compound  symmetry  method  worst-axis resistivity scaling figure of merit ρ_0 × λ [×10⁻¹⁶ Ω m²]
NdMgSi2  I41/amd  r²SCAN  60.3
CuZr6N4  Cmcm  r²SCAN  25.4
Mn2Fe  C2/c  r²SCAN  20.0
Mg1 Rh6 Ti5  Immm  r²SCAN  15.8